{"formula": "Li2InSbSe4", "sg": "I-4m2", "case": "(100) surface, 5.6 Å film", "xc": "hybrid DFT (HSE06)", "computed smallest direct gap [eV]": 1.115}
{"formula": "Sr4ZrPb3O12", "sg": "P-1", "case": "+0.8% equibiaxial strain in (010)", "xc": "DFT (PBEsol)", "computed smallest direct gap [eV]": 1.377}
{"formula": "AlP (aluminium phosphide)", "sg": "P42/mnm", "case": "(0 0 1) surface plane, 3.9 Å thick film", "xc": "HISS", "computed smallest direct gap [eV]": 3.687, "experiment": "bulk AlP (F-43m): smallest direct gap = 3.56 eV (300 K)"}
{"formula": "trirutile zinc tantalate", "xc": "N12-SX", "computed smallest direct gap [eV]": 4.679, "experiment": "ZnTa2O6 (Pbcn): band gap = 4.36 eV"}
{"formula": "Cd3Be3Se5Te", "sg": "P3m1", "xc": "DFT (PBEsol)", "computed smallest direct gap [eV]": 1.046}
{"formula": "Pb2CPNIBr", "sg": "Pm", "xc": "vdW-DF-C09", "computed smallest direct gap [eV]": 1.925}
{"formula": "Y2CN2O2", "sg": "P63/mmc", "xc": "MS2", "computed smallest direct gap [eV]": 4.104}
{"formula": "GeSi13", "sg": "Cm", "xc": "DFT-LDA", "computed smallest direct gap [eV]": 0.707}